First-principles data

Formula & Symmetry & Theory & Result \\
\hline
Ni$_6$Pt$_2$Co & C2/m, No. 12 & PBEsol+DMFT & electronic heat capacity coefficient γ 126.72 mJ/(mol K²) \\
SnTl$_3$K$_3$O$_8$ & R-3m, No. 166 & r²SCAN & isochoric heat capacity (50 K) 78 J/(mol K); isochoric heat capacity (100 K) 166 J/(mol K); isochoric heat capacity (200 K) 274 J/(mol K); isochoric heat capacity (298 K) 321 J/(mol K); isochoric heat capacity (600 K) 358 J/(mol K); isochoric heat capacity (1000 K) 369 J/(mol K) \\